Computed values

- Sr5Nb3O12F (P6_3/m): r2SCAN+rVV10 cell volume V 688.4 Å³, number of formula units Z 2
- Cs2Al2O(PO4)2 (P-1): r2SCAN unit cell volume (Z = 1) 251.1 Å³
- NiCoAl2 (P4/mmm): WC conventional cell volume 46.43 Å³, number of formula units Z 1
- Cs2Al2SO3 (R-3m): MACE-MPA-0 (machine-learned potential) volume of the conventional unit cell (hexagonal axes, 24 atoms) 502.7 Å³
- PbHg4S3Se2 (C2/m): PBEsol conventional cell volume 446.3 Å³, number of formula units Z 2
- KNaMg2P2 (P4mm): r2SCAN volume of the unit cell 139.2 Å³, number of atoms in the cell 6, volume per atom 23.20 Å³
- BaSrDyTaO6 (F-43m): PBE volume of the unit cell 611.8 Å³, number of formula units Z 4, volume per atom 15.29 Å³
- Ge2Sn (Imm2): CHGNet 0.3.0 (machine-learned potential) (remark: doubtful: it relaxed to a cell whose proportions differ from the given one's by over 8%) volume of the conventional unit cell 333.0 Å³, number of atoms in the cell 12
- Sb2O3 (F-43m): PBE volume of the unit cell 1235 Å³, number of atoms in the cell 80
- B1 LaP: PET-OMAD-S (machine-learned potential) volume of the unit cell 215.4 Å³, number of atoms in the cell 8
- Sr2YVO6 (Fm-3m): PBEsol cell volume V (40 atoms) 528.9 Å³
- C24H20CuN14O6 (P-1): r2SCAN+rVV10 cell volume 624.6 Å³, number of formula units Z 1
- InGaTe3 (Cmc21): BEEF-vdW unit cell volume 707.3 Å³, number of formula units Z 4
- ordered SnS1.5Se0.5 (Cm): LDA volume of the conventional unit cell 271.4 Å³, number of atoms in the cell 12, volume per atom 22.61 Å³
- TlAsS2O8 (R-3): r2SCAN unit cell volume (hexagonal axes, Z = 3) 520.9 Å³
- Sn5C4O (Immm): r2SCAN unit cell volume 277.3 Å³, number of formula units Z 2